Computed values

| Formula | Symmetry | System | Theory | Remark | Result |
|---|---|---|---|---|---|
| Zr5CuBi3 | P63/mcm | (10-10) surface, ending in Bi over Zr | DFT-r2SCAN | - | mean in-plane tensile surface stress 2.5 N/m |
| K3SiNO3F6 | P6_3/mmc, No. 194 | free carriers (electrons) | HSE06 + SOC | The electrons are so heavy that they may hop rather than move in bands, which the calculation assumes | 300 K Seebeck coefficient when doped to 1e+18 carriers per cubic centimeter -664 μV/K; 300 K Seebeck coefficient when doped to 1e+19 carriers per cubic centimeter -466 μV/K; 300 K Seebeck coefficient when doped to 1e+20 carriers per cubic centimeter -272 μV/K; 300 K Seebeck coefficient when doped to 1e+21 carriers per cubic centimeter -99 μV/K |
| LiLaS2 | P21/c | at 300 K | DFT-r2SCAN | - | κ_ph ∥ a 1.8 W/m-K; lattice thermal conductivity along the b axis 1.7 W/m-K; lattice thermal conductivity κ_l in the c direction 1.4 W/m-K |
| InCo4O8 | C2/m, No. 12 | - | r2SCAN+U | - | Bader partial charge averaged over Co sites 1.55 e; Bader partial charge averaged over In sites 2.03 e; Bader partial charge averaged over O sites -1.03 e |
| SrLiP | Cmcm, No. 63 | - | DFT-PBEsol | - | K_0 48 GPa |
| NaAgZrTe3 | P21/m | - | r2SCAN+rVV10 | - | Ag–Te nearest-neighbor distance 2.74 Å; Zr–Te nearest-neighbor distance 2.85 Å; Na–Te nearest-neighbor distance 3.24 Å |
| TiTa2P | Cmcm | - | DFT-r2SCAN | - | cell volume per atom 16.2 Å^3/atom |
| Ba2YRu0.25Ir0.75O6 | Fm-3m, No. 225 | randomly substituted solid solution | DFT-r2SCAN | - | cell volume per atom 14.6 Å^3/atom |
| Zr2TiZn5 | I4/mmm | - | DFT-r2SCAN | - | Ti–Zn nearest-neighbor distance 2.65 Å; closest Zn–Zn contact distance 2.65 Å; Zr–Zn nearest-neighbor distance 2.85 Å |
| Ruddlesden-Popper Ba2ZrO4 | I4/mmm | - | evGW@r2SCAN | - | calculated minimum direct band gap 5.520 eV |
| V2CuC | R3m | - | DFT-PBEsol | - | frequency of the lowest Γ-point optical mode (negative values denote imaginary frequencies) 121.5 cm^-1; phonon contribution to the basal-plane electrical resistivity at 300 K 44.11 uOhm cm; phonon contribution to the c-axis resistivity at 300 K 48.60 uOhm cm; λ_ep 0.670; conduction-electron mean free path at 300 K 2.112 nm |
| BiGa3(BO3)4 | R32 | - | DFT-r2SCAN | - | total (electronic + ionic) dielectric constant 13.5 |
| CaKRb2Br5 | Immm, No. 71 | - | r2SCAN+rVV10 shifted to the HSE06 gap | - | a-axis refractive index at 589 nm 1.66; refractive index along the b axis at 589 nm 1.65; n_c(589 nm) 1.66 |
| ScYSe3 | C2/m, No. 12 | F atom occupying a Se lattice site, site 4i at 0.25 0 0.74, in the growth that favours it most | r2SCAN+rVV10 with HSE06 band edges | - | E_f(q = +1, E_F = E_VBM) -0.29 eV; E_f(q = 0, E_F = E_VBM) 1.14 eV |
| Ga2Ti6C | P4/mmm, No. 123 | - | DFT-r2SCAN | - | ΔE_f -0.54 eV per atom |
| Sc3SeS2 | P-3m1 | no spin | DFT-r2SCAN | - | ΔE_f -2.01 eV per atom |
| Ag2In2Se3S | C2 | Sr on Ag's site, in the growth that favours it most | r2SCAN+rVV10 with HSE06 band edges | - | ΔH_f (E_F = E_VBM + E_g/2) 1.13 eV |
| Ni3Ca2Si2 | Pmma, No. 51 | - | DFT-r2SCAN | - | density 4.31 g/cm3; energy above the lowest-energy combination of other phases 8 meV per atom; atomization energy per atom 4.48 eV per atom; N(E_F) 0.58 per eV per atom |
| Nb2CuGe | P4/mmm | - | DFT-r2SCAN | - | frequency of the lowest Γ-point optical mode (negative values denote imaginary frequencies) 121.9 cm^-1 |
| 3R-silver indium oxide | - | +2.4% uniaxial strain along [1-100], other dimensions held | optB86b-vdW | - | strain energy per atom 4.083 meV per atom; longitudinal stress in uniaxial tension (+) or compression (−) 3.787 GPa |
| Ca2BaS3 | P-3m1, No. 164 | - | r2SCAN+rVV10 | - | Ca–S nearest-neighbor distance 2.88 Å; Ba–S nearest-neighbor distance 3.12 Å |
| CuPdTi | I4mm, No. 107 | - | DFT-r2SCAN | - | Ti–Cu nearest-neighbor distance 2.65 Å; Ti–Pd nearest-neighbor distance 2.66 Å |
| Sr2Mg(BO3)2 | C2/m | - | DFT-r2SCAN | - | electron Fröhlich parameter α_e 2.99; electron polaron binding energy E_p 187 meV; electron polaron mass 1.3 m_e; hole Fröhlich coupling constant 5.96; average LO phonon energy 59 meV |
| FrHTe | Amm2, No. 38 | - | r2SCAN+rVV10 | - | Bader partial charge averaged over Fr sites 0.77 e; Bader partial charge averaged over H sites -0.02 e; Bader partial charge averaged over Te sites -0.75 e |
| Au(001) on a SrHfO3(001) (orthorhombic perovskite structure) substrate | - | - | r2SCAN+rVV10 | - | interface distance d_int 2.24 Å |
| ordered ScAs0.5P0.5 | P4/mmm, No. 123 | - | DFT-r2SCAN | - | optical dielectric constant (real part, 633 nm) 8.3; imaginary part of the dielectric function at 633 nm 14 |
| L10 NiPd | P4/mmm | (101) surface | DFT-r2SCAN | - | E_vac − E_F 4.67 eV |
| monoclinic HfO2 | P21/c | Ba on Hf's site next to La on Hf's site | DFT-r2SCAN | - | E_rel (lowest found at r = 4.54 Å, q = -3, zero at the nearest pair) 0.07 eV |
| Mo3N | P6322 | - | DFT-r2SCAN | - | ΔE_f -0.21 eV per atom |
| In2Ge2Te7 | Fd-3m, No. 227 | - | DFT-r2SCAN | - | density 5.958 g/cm3; average distance from each atom to its closest neighbor 2.870 Å; lattice parameter a 14.14 Å; average first-shell bond length around the Te site 2.864 Å |
| chalcopyrite CdGeAs2 | I-42d | - | the RPA on a second structure type (on r2SCAN's orbitals) | - | E_rel (α-NaFeO2 type, RPA) 236 meV per atom; absolute value of the energy difference ΔE with respect to the α-NaFeO2 structure type in the random-phase approximation 236 meV per atom |
| Ni2ScCaSi4 | Amm2, No. 38 | - | DFT-r2SCAN | - | elastic modulus c11 229 GPa; elastic modulus c12 51.2 GPa; elastic modulus c13 110 GPa; elastic modulus c22 172 GPa; elastic modulus c23 82.0 GPa; elastic modulus c33 197 GPa |